{"formula": "NaGa5Ti2O12", "sg": "No. 55", "xc": "r2SCAN", "net magnetic moment [μB per atom]": 0.00}
{"formula": "MnScO3", "sg": "R3", "xc": "r2SCAN+U", "net magnetic moment [μB per atom]": 0.80}
{"formula": "Hg4SO4", "sg": "No. 66", "xc": "r2SCAN", "net magnetic moment [μB per atom]": 0.00}
{"formula": "KCd2", "sg": "No. 194", "xc": "r2SCAN", "net magnetic moment [μB per atom]": 0.00}
{"formula": "LiGaH4", "sg": "No. 141", "xc": "PBEsol", "net magnetic moment [μB per atom]": 0.00}
{"formula": "LaMg2ZnN3", "sg": "No. 194", "xc": "r2SCAN", "net magnetic moment [μB per atom]": 0.00}
{"formula": "Sb2AsS2", "sg": "No. 12", "xc": "r2SCAN+rVV10", "net magnetic moment [μB per atom]": 0.00}
{"formula": "RaBaTi2Se6", "sg": "No. 26", "xc": "r2SCAN", "net magnetic moment [μB per atom]": 0.00}
{"formula": "RbHg2", "sg": "No. 74", "xc": "r2SCAN", "net magnetic moment [μB per atom]": 0.00}
{"formula": "CaGeSb2", "sg": "P4/mmm", "xc": "PBEsol", "net magnetic moment [μB per atom]": 0.00}
{"formula": "brannerite-type CdV2O6", "xc": "r2SCAN+rVV10", "net magnetic moment [μB per atom]": 0.00}
{"formula": "TlLaO2", "sg": "No. 166", "xc": "r2SCAN+rVV10", "net magnetic moment [μB per atom]": 0.00}